Calculated properties

Compound  Symmetry  Functional  Result
Ir3 Mg2 Ni1 Sn4  P-4m2  r²SCAN  distance to the convex hull 240 meV per atom; cohesive energy (E_coh) 4.36 eV per atom; electronic density of states at the Fermi level N(EF) 0.40 per eV per atom; unenhanced Sommerfeld coefficient γ 9.5 mJ/(mol K²); theoretical density 9.67 g/cm3; SOC-corrected formation energy -0.100 eV per atom
K2ZnCoH6  P-3m1  PBEsol+DMFT  linear specific heat coefficient γ 10.43 mJ/(mol K²)
NiIn4Ag  P4/mmm  PBEsol+DMFT  linear specific heat coefficient γ 5.760 mJ/(mol K²)
Hg2 Sb4 Sr3  C2/m  r2SCAN+rVV10  distance to the convex hull 0.0 meV per atom; cohesive energy (E_coh) 2.88 eV per atom; electronic density of states at the Fermi level N(EF) 0.13 per eV per atom; unenhanced Sommerfeld coefficient γ 2.79 mJ/(mol K²); theoretical density 6.87 g/cm3; SOC-corrected formation energy -0.840 eV per atom